- monoclinic IrBrCl2 [#12]: r2SCAN+rVV10 formation energy per atom -0.6 eV per atom
- trigonal HfSiC2 [#156]: TPSS formation energy per atom -0.1 eV per atom
- orthorhombic FeCoPtNi [#47]: PW91 (remark: doubtful: it includes the strain energy of another functional's geometry) formation energy per atom -0.1 eV per atom
- cubic MnFe6NiN2 [#225]: r2SCAN formation energy per atom -0.1 eV per atom
- cubic Li4Na3AgS4 [#215]: PBE formation energy per atom -1.0 eV per atom
- trigonal Mn5Bi2Se2 [#164]: r2SCAN+rVV10 formation energy per atom -0.3 eV per atom
- tetragonal Pa2InGe2 [#127]: r2SCAN formation energy per atom -0.3 eV per atom
- trigonal ZrSiC2 [#156]: PBE formation energy per atom 0.0 eV per atom
- tetragonal TiSi2 [#139]: r2SCAN formation energy per atom -0.4 eV per atom [measured: TiSi2 (Fddd): formation enthalpy -42.9 kcal/mol (298 K)]
- orthorhombic Hg2Mo3Te3 [#63]: r2SCAN+rVV10 formation energy per atom -0.2 eV per atom
- Sr3Fe2AlO8 [Pmmm]: r2SCAN formation energy per atom -2.6 eV per atom
- hexagonal TbCuGe [#194], spin-unpolarized: r2SCAN formation energy per atom -0.8 eV per atom